Simulation summary

| Compound | Space group | System | Theory | Remark | Result |
|---|---|---|---|---|---|
| Ti2Tb2O5S2 | I4/mmm | F substitutional on S (F_{S}) | r2SCAN with HSE06 band edges | further charges may be stable; 4f levels left out | (+/0) level's depth below the conduction band minimum 0.01 eV |
| Sc2BaSi3O10 | P21/m | Mg substitutional on Sc (Mg_{Sc}) | r2SCAN with HSE06 band edges | - | (+/0) level's depth below the conduction band minimum 6.48 eV; (0/-) level relative to the valence band maximum 1.23 eV; (0/-) level's depth below the conduction band minimum 5.61 eV |